First-principles data

| crystal | symmetry | system | functional | remark | result |
|---|---|---|---|---|---|
| BaGeTeO6 | P-6c2, #188 | - | DFT-LDA | doubtful: it includes the strain energy of another functional's geometry | formation energy per atom -2.19 eV atom⁻¹ |
| CoFeAlO4 | P41 | - | r²SCAN+U | - | G 85.7 GPa; E 226 GPa; transverse contraction ratio 0.32; calculated density 4.89 g/cc; bulk modulus B 206 GPa; elastic anisotropy index Aᵁ 0.42 |
| BiNi4O8 | R-3, #148 | - | r²SCAN+U | - | O 2p orbital occupancy per atom 5.0; normalized first moment of the occupied O 2p projected density of states about EF -3.37 eV |
| hexagonal Pd2Ge | - | -3% (0001) biaxial strain, out-of-plane dimension fixed | r2SCAN meta-GGA | - | wavenumber of the lowest-lying optical phonon at the Brillouin zone centre (negative if imaginary) 73.24 cm⁻¹ |
| TaV2MoO6 | R3, #146 | +0.8% equibiaxial strain in (0001) | PET-OMat-S (machine-learned potential) | doubtful: it relaxed to a cell whose proportions differ from the given one's by over 8% | E_strain 1.107 meV atom⁻¹; average in-plane stress (tensile positive) 1.865 GPa |
| Y2Cu2O5 | Pnma, #62 | - | r²SCAN+U | - | calculated density 5.16 g/cc; energy relative to competing phases 49 meV atom⁻¹ |
| Al2SeS2 | C2/m, #12 | for T = 600 K | r²SCAN+rVV10 | - | phonon frequency at which cumulative κ_lat reaches 50% of the total 89 cm⁻¹; phonon frequency at which cumulative κ_lat reaches 90% of the total 202 cm⁻¹ |
| SrAu2GeSe2S2 | C2, #5 | - | r²SCAN and r²SCAN+rVV10 | signs depend on the cell's orientation | Pockels coefficient r61 3.23 pm/V; Pockels coefficient r43 -2.55 pm/V; Pockels coefficient r12 1.93 pm/V; Pockels coefficient r41 1.59 pm/V; Pockels coefficient r63 -1.27 pm/V; Pockels coefficient r32 -1.17 pm/V |
| O3-NaScO2 | - | for T = 300 K | r2SCAN meta-GGA | - | third-order anharmonic force in classically sampled thermal configurations as a percent of the harmonic force 16; four-phonon scattering as a percentage of all scattering of heat-carrying phonons 9; wave-like tunneling share of κL in percent 2 |
| TiTaC2 | P4mm, #99 | Pb_Ta defect (site 1 of 3), 1 out of 12 | r²SCAN+rVV10+SOC | doubtful: it includes the strain energy of another functional's geometry | ΔE_sub 8.90 eV |
| ScInS2 | R-3m, #166 | Ni_Sc defect, growth conditions most conducive to defect formation | r²SCAN with HSE06 band edges | further charges may be stable | formation energy for EF in the middle of the band gap 1.47 eV |
| cubic RuSi(100)/orthorhombic CaSO4(010) stack | - | - | r²SCAN+rVV10 with HSE06 band edges | - | band offset VBM(RuSi) − VBM(CaSO4) 4.23 eV; band offset CBM(RuSi) − CBM(CaSO4) -3.29 eV |
| Ta2V4Si3C3 | C2/c | - | r2SCAN meta-GGA | - | reflectance at 450 nm 44 %; reflectance at 550 nm 47 %; reflectance at 633 nm 50 %; reflectance at 650 nm 51 % |
| TiNi14Sb | P4/mmm, #123 | - | r2SCAN meta-GGA | - | V/N 11.3 Å^3/atom |
| Na3Ti2O2(PO4)2F | Fmm2 | - | r2SCAN meta-GGA | - | zz component of the F electric-field-gradient tensor in its principal axis system 5.79 ×10²¹ V/m²; fluorine electric field gradient (EFG) asymmetry parameter 0.28 |
| SiGe (Ge content 37.5%)/SiGe (Ge content 18.75%) interface, pseudomorphic on Ge(001) | - | - | HSE06 + SOC | - | band offset CBM(Si0.8125Ge0.1875) − CBM(Si0.625Ge0.375) -0.171 eV; band offset VBM(Si0.625Ge0.375) − VBM(Si0.8125Ge0.1875) 0.082 eV; calculated Eg(Si0.625Ge0.375) 0.602 eV; calculated Eg(Si0.8125Ge0.1875) 0.513 eV |